DFT results

compound & space group & method & unit-cell volume (Z = 2) [Å³] & volume per atom [Å³] \\
\hline
tetragonal FeLaO$_{4}$Sr & I4mm, No. 107 & HSE06 & 188.7 & 13.48 \\